formula & space group & method & remark & result \\
\hline
La2HfTiO4N2 & P21 & r2SCAN & - & net magnetic moment μ 0.00 μ_B/atom \\
non-crystalline 44.9Nb$_2$O$_5$·29TiO$_2$·10.1SiO$_2$·15.9TeO$_2$ & - & r²SCAN+rVV10 & a learned potential made the glass & Cahill-Pohl minimum thermal conductivity at 300 K 0.86 W/mK; glass-limit thermal conductivity from Cahill's formula for T ≫ Θ$_D$ 0.95 W/mK; compressional wave velocity 4.70 km/s; transverse elastic wave velocity 2.62 km/s \\